Simulation summary

SbAsI3Br3 [R3]; r2SCAN+rVV10; unit cell volume (hexagonal axes): 895.7 Å³; number of atoms in the cell: 24
trigonal AcCoIrO6 [P312, No. 149]; r2SCAN+U; unit cell volume: 120.2 Å³; number of atoms in the cell: 9
monoclinic BiO4V [Cc, No. 9]; PBE; unit cell volume (24 atoms): 335.5 Å³
rhombohedral CuIn6Ni2Pd3 [R-3, No. 148]; PBEsol; unit cell volume (hexagonal axes, 36 atoms): 672.1 Å³